DFT results

When Hf$_4$MoN$_5$ in I4/m, tetragonal is calculated with DFT (r2SCAN), the unit cell volume is 226.8 Å³ and the number of atoms in the cell is 20.
When OV in I4/mmm, tetragonal is calculated with MACE-MPA-0 (machine-learned potential), the unit cell volume is 44.16 Å³ and the number of formula units Z is 2.
When Li$_3$NbNi$_3$O$_8$ in C2/m, monoclinic is calculated with DFT (r2SCAN), the unit cell volume (Z = 2) is 285.9 Å³.
We ran PBE+D3(BJ) on S$_4$SnZr in P2/m, monoclinic and found that its unit cell volume (Z = 1) is 133.9 Å³.
We ran hybrid DFT (HSE06) on Al$_5$Mo in P6$_3$22, hexagonal and found that its unit cell volume (Z = 2) is 181.8 Å³ and its volume per atom is 15.15 Å³.
When Fe$_5$NiPt$_4$ in Pmmm, orthorhombic is calculated with EAM (force field), the unit cell volume (10 atoms) is 124.7 Å³ and the volume per atom is 12.47 Å³.
When NbSbO5 in Cc is calculated with DFT (r2SCAN), the unit cell volume (Z = 4) is 330.1 Å³.
We ran PET-OMAD-S (machine-learned potential) on HgKSb in P6$_3$/mmc, hexagonal and found that its unit cell volume is 202.3 Å³ and its number of formula units Z is 2.